DFT results

Crystal; Symmetry; Method; Remark; σaa/τ at zero doping and T = 300 K [×10¹⁸ per Ω m s]; σaa/τ at zero doping and T = 600 K [×10¹⁸ per Ω m s]; σaa/τ at zero doping and T = 900 K [×10¹⁸ per Ω m s]; Intrinsic c-axis conductivity per unit relaxation time (σc/τ) at T = 300 K [×10¹⁸ per Ω m s]; Intrinsic c-axis conductivity per unit relaxation time (σc/τ) at T = 600 K [×10¹⁸ per Ω m s]; Intrinsic c-axis conductivity per unit relaxation time (σc/τ) at T = 900 K [×10¹⁸ per Ω m s]
Ca2Sc2Si2O; I4/mmm; r2SCAN+SOC; The undoped crystal's own electrons and holes change the coefficient by 10 μV/K or more up to 10²⁰ per cm³ at 300 K, up to 10²⁰ at 600 K and up to 10²¹ at 900 K, and the second set's often at heavier doping and lower temperature too. Those values, of which some even have their sign reversed, hang on the overlap, and on giving electrons and holes the same relaxation time. r2SCAN can close a real gap; 39; 42; 47; 24; 26; 28